Simulation summary

Crystal  Symmetry  Functional  Lowest zone-center optical phonon frequency (negative if imaginary) [cm-1]
Ta2VNbC2  P3m1  MACE-MPA-0 (machine-learned potential)  69.42